Calculated properties

Within DFT (r2SCAN), B₂MgO₇U (Pbcm) (T = 600 K) is found to have a median relaxation time of heat-carrying phonons of 3.1 ps.